At the r2SCAN level, MgMnIn4S8 [R3m] (at 300 K) shows a force from third-order IFCs as % of that from second-order IFCs at classical thermal displacements of 19, a percentage contribution of four-phonon processes to the scattering of heat-carrying phonons of 8 and a wave-like tunneling share of κ$_{L}$ in percent of 5.
At the r2SCAN+rVV10 level, tetragonal BaNi2As2 [I4/mmm] shows a B$_{0}$ of 74 GPa.